With r2SCAN+rVV10, we obtain for As5La7Te in Cmcm, orthorhombic a PDOS(EF) of lanthanum 5d orbitals per eV per atom of La of 0.74, a PDOS(EF) of lanthanum 4f orbitals per eV per atom of La of 0.071, a PDOS(EF) of arsenic 4s orbitals per eV per atom of As of 0.002, a PDOS(EF) of arsenic 4p orbitals per eV per atom of As of 0.063, a PDOS(EF) of tellurium 5s orbitals per eV per atom of Te of 0.008 and a PDOS(EF) of tellurium 5p orbitals per eV per atom of Te of 0.053.
Calculations on Ca5Mg6Sr in Cmmm, orthorhombic with r²SCAN yield a PDOS(EF) of strontium 4d orbitals per eV per atom of Sr of 1.20 and a PDOS(EF) of calcium 3d orbitals per eV per atom of Ca of 0.82.